non-crystalline Zr<sub>0.47</sub>Ti<sub>0.31</sub>Hf<sub>0.11</sub>Y<sub>0.11</sub>O<sub>1.945</sub>
functional: r2SCAN+rVV10
remark: a learned potential made the glass
average Born dynamical charge of hafnium: 5.10 e
average Born dynamical charge of oxygen: -2.55 e
average Born dynamical charge of titanium: 4.80 e
average Born dynamical charge of yttrium: 4.03 e
average Born dynamical charge of zirconium: 5.23 e

non-crystalline Hf<sub>0.42</sub>Si<sub>0.24</sub>Zr<sub>0.23</sub>Al<sub>0.11</sub>O<sub>1.945</sub>
functional: r2SCAN+rVV10
remark: a learned potential made the glass
average Born dynamical charge of aluminum: 2.92 e
average Born dynamical charge of hafnium: 4.84 e
average Born dynamical charge of oxygen: -2.24 e
average Born dynamical charge of silicon: 3.58 e
average Born dynamical charge of zirconium: 4.91 e

non-crystalline Sn<sub>0.5</sub>Ge<sub>0.3</sub>Zn<sub>0.2</sub>O<sub>1.8</sub>
functional: r2SCAN+rVV10
remark: a learned potential made the glass
average Born dynamical charge of germanium: 3.58 e
average Born dynamical charge of oxygen: -1.98 e
average Born dynamical charge of tin: 4.05 e
average Born dynamical charge of zinc: 2.27 e

non-crystalline Ti<sub>0.52</sub>La<sub>0.36</sub>Al<sub>0.12</sub>O<sub>1.76</sub>
functional: r2SCAN+rVV10
remark: a learned potential made the glass
average Born dynamical charge of aluminum: 3.00 e
average Born dynamical charge of lanthanum: 4.33 e
average Born dynamical charge of oxygen: -2.45 e
average Born dynamical charge of titanium: 4.58 e